First-principles data

AlGaTe5 in P1 by PET-OMAD-S+D3(BJ) (machine-learned potential) -> volume 28.4 Å³/atom
NaEuTl2 in Fm-3m by r²SCAN -> permittivity at 633 nm (ε1) -14, permittivity at 633 nm (ε2) 11
Au3TlO6 in C2/m by r²SCAN+rVV10 -> formation energy -0.40 eV/atom
OsCs3F7 in P4/mbm, Mössbauer hyperfine parameters of 189Os by r²SCAN -> isomer shift against a source of ¹⁸⁹Ir (Os) 1.47 mm/s